DFT results

YSc<sub>2</sub>HfRh<sub>4</sub> (R-3m, no. 166)
functional: r²SCAN
interband ε2 (3 eV): 7.4
interband ε2 (5 eV): 13

ScRh<sub>6</sub>Sb<sub>4</sub> (P-6m2, no. 187)
functional: r²SCAN
interband ε2 (0.5 eV): 33
interband ε2 (0.75 eV): 32
interband ε2 (1 eV): 23
interband ε2 (1.25 eV): 21
interband ε2 (1.5 eV): 23
interband ε2 (2 eV): 20

LaSc5In4 (P4/mmm)
functional: r²SCAN
interband ε2 (3 eV): 13
interband ε2 (5 eV): 9.2

W2MoAl (Ama2)
functional: r²SCAN
interband ε2 (0.5 eV): 43
interband ε2 (0.75 eV): 46
interband ε2 (1 eV): 36
interband ε2 (1.25 eV): 39
interband ε2 (1.5 eV): 38
interband ε2 (2 eV): 31

AgPtAuO<sub>4</sub> (Imma, no. 74)
functional: r²SCAN
interband ε2 (0.5 eV): 7.3
interband ε2 (0.75 eV): 6.2
interband ε2 (1 eV): 4.6
interband ε2 (1.25 eV): 3.8
interband ε2 (1.5 eV): 6.7
interband ε2 (2 eV): 4.4

Ac4Rh3 (C2/m)
functional: r²SCAN
interband ε2 (0.5 eV): 27
interband ε2 (0.75 eV): 20
interband ε2 (1 eV): 20
interband ε2 (1.25 eV): 22
interband ε2 (1.5 eV): 21
interband ε2 (2 eV): 19

ScZr<sub>3</sub>Ru<sub>4</sub> (R-3m, no. 166)
functional: r²SCAN
interband ε2 (3 eV): 20
interband ε2 (5 eV): 13

NpSi2 (I41/amd)
functional: r²SCAN
interband ε2 (0.5 eV): 94
interband ε2 (0.75 eV): 54
interband ε2 (1 eV): 38
interband ε2 (1.25 eV): 35
interband ε2 (1.5 eV): 31
interband ε2 (2 eV): 21

Sc2Ru5ZnB2 (P4/mbm)
functional: r²SCAN
interband ε2 (3 eV): 16
interband ε2 (5 eV): 10

Ta<sub>6</sub>MoPd (I4/mmm, no. 139)
functional: r²SCAN
interband ε2 (3 eV): 16
interband ε2 (5 eV): 12

YPd<sub>3</sub>AuB (P6/mmm, no. 191)
functional: r²SCAN
interband ε2 (0.5 eV): 35
interband ε2 (0.75 eV): 44
interband ε2 (1 eV): 39
interband ε2 (1.25 eV): 31
interband ε2 (1.5 eV): 28
interband ε2 (2 eV): 15

NdNiGe<sub>2</sub> (Cmcm, no. 63)
functional: r²SCAN
interband ε2 (3 eV): 13
interband ε2 (5 eV): 11